compound  space group  case  functional  remark  result
Hg2P2O7·2H2O  P-1  N on O's site, site 2i at 0.12 0.17 0.56  hybrid DFT (HSE06)  -  (+1/-1) charge transition level above the VBM 2.13 eV; (+1/-1) charge transition level below the CBM 1.64 eV
GeAsSe glass (atomic ratio Ge:As:Se = 27:22:51)  -  -  r²SCAN+rVV10  a learned potential made the glass  mass per unit volume 4.48 g/cc